Simulation summary

* Na₃Mn₃GeO₈ in C2/m: r2SCAN+U absolute difference between majority- and minority-spin VBM energies 0.18 eV, opposite-spin CBM relative to the overall CBM 0.05 eV